First-principles data

BEEF-vdW gives CsInCl₃ (cesium indium chloride) in I4/m a unit-cell volume (100 atoms) of 3517 Å³ and a volume per atom of 35.17 Å³.
HSE06 gives Mg2HfO4 in C2/m a unit-cell volume of 178.8 Å³, a number of atoms in the cell of 14 and a volume per atom of 12.77 Å³.
PBE gives EuTa₂O₆ (europium tantalum oxide) in P4/mmm a unit-cell volume (9 atoms) of 125.7 Å³.
PBEsol gives Li₃N (lithium nitride) in P6/mmm a unit-cell volume (4 atoms) of 43.42 Å³.
r2SCAN+rVV10 gives MoSe3 in P212121 a unit-cell volume of 1522 Å³ and a number of formula units Z of 16.
SevenNet-l3i5 (machine-learned potential) gives AlIn2N2P in Imm2 a unit-cell volume of 203.9 Å³ and a number of atoms in the cell of 12.
PBEsol predicts that Cs₄KRb₃Te₄ (cesium potassium rubidium telluride) in P-43m has a unit-cell volume of 634.7 Å³ and a number of formula units Z of 1.
HISS predicts that intermetallic NiCu₃Al₃ in R3m has a unit-cell volume (hexagonal axes) of 271.5 Å³ and a number of atoms in the cell of 21.
PET-MAD-S 1.6+D3(BJ) (machine-learned potential) predicts that ScSbS₃ in C2/m has a unit-cell volume (20 atoms) of 429.4 Å³.
vdW-DF2 gives intermetallic Sr₂AuAl in R3m a unit-cell volume (hexagonal axes) of 445.4 Å³, a number of formula units Z of 3 and a volume per atom of 37.11 Å³.
SCAN predicts that HfMoN₂ (hafnium molybdenum nitride) in P-6m2 has a unit-cell volume of 42.51 Å³ and a number of formula units Z of 1.
r2SCAN predicts that CsYS₂ (cesium yttrium sulfide) in R-3m has a unit-cell volume (hexagonal axes) of 350.1 Å³, a number of formula units Z of 3 and a volume per atom of 29.18 Å³.
r2SCAN predicts that Hf₃Si₂ (hafnium silicide) in P4/mbm has a unit-cell volume of 179.2 Å³ and a number of formula units Z of 2.
HISS predicts that intermetallic NbAg₂Cu in P4/mmm has a unit-cell volume (Z = 1) of 69.17 Å³.
r2SCANh predicts that CoF₃ (cobalt fluoride) in C2/c has a unit-cell volume of 192.3 Å³, a number of formula units Z of 4 and a volume per atom of 12.02 Å³.
r2SCAN+rVV10 predicts that Ge-III has a unit-cell volume (12 atoms) of 248.7 Å³ and a volume per atom of 20.73 Å³.